cubic PtAu (Fd-3m) | EAM (force field) | unit-cell volume 546.2 Å³ | number of atoms in the cell 32 | volume per atom 17.07 Å³
monoclinic La3Cr2N6 (C2/m) | r2SCAN meta-GGA | unit cell volume (Z = 4) 598.0 Å³ | volume per atom 13.59 Å³